First-principles data

cubic HfSe8Sr6 in Fm-3m / G0W0 with spin-orbit coupling / calculated bandgap: 3.62 eV